DFT results

[DFT-HSE06] triclinic NaAgI6 (space group P-1), +1.5% biaxial (001) strain at constant perpendicular cell length (remark: doubtful): hole effective mass (harmonic mean over directions) = 0.994 m0
[DFT-r2SCAN] SmPtF7 (space group P21/c): C11 = 99.8 GPa, C12 = 29.2 GPa, C13 = 47.0 GPa, C22 = 60.3 GPa, C23 = 42.4 GPa, C33 = 93.8 GPa
[r2SCAN+rVV10] triclinic ordered GeSe0.25S0.75 (space group P-1), T/K = 600: median speed of heat-carrying phonons along the lowest-κ direction = 1.3 km/s, median lifetime of phonons carrying heat along the worst-conducting direction = 15 ps
[DFT-r2SCAN] triclinic BaCoS2 (space group P-1): average volume of barium atoms by Bader partitioning = 26.0 Å³, average volume of cobalt atoms by Bader partitioning = 11.6 Å³, average volume of sulfur atoms by Bader partitioning = 27.4 Å³
[DFT-r2SCAN] cubic Ba6In2N (space group Fm-3m) (remark: metallic, and in good metals electrons carry most of the heat): Pugh's ductility index (B/G) = 1.97, longitudinal sound velocity vL = 2.63 km/s, vt = 1.45 km/s, mean acoustic wave velocity = 1.61 km/s, Debye temperature = 140 K, κph,min = 0.26 W m-1 K-1
[SevenNet-0 (machine-learned potential)] rhombohedral CdSiF6 (space group R-3), ε_biax = -2% in the (10-10) plane: energy difference ΔE with respect to the unstrained lattice = 2.286 meV per atom, mean biaxial stress (tension positive) = -1.341 GPa
[DFT-r2SCAN] Ta2VSb (space group Ama2): formation enthalpy = -0.2 eV/atom
[DFT-r2SCAN] orthorhombic gallium oxide (Ga2O3) (space group Cmc2_1): compression modulus = 60 GPa [expt.: Ga2O3 (β, C2/m): bulk modulus = 202 GPa]